According to DFT (PBEsol), Cs2AsNO6 (Pmm2) (remark: doubtful: the cell and its end members may not have kept one structure) has an alloy formation enthalpy from the Pmmn parent compounds CsNO3 and CsAsO3 of 22.67 meV/atom.